{"formula": "CO2-III", "sg": "Cmce", "case": "at 2 GPa", "xc": "HSE06+D3", "longest O bond length in the first coordination shell [Å]": 1.161, "ΔV/V [%]": -15.12}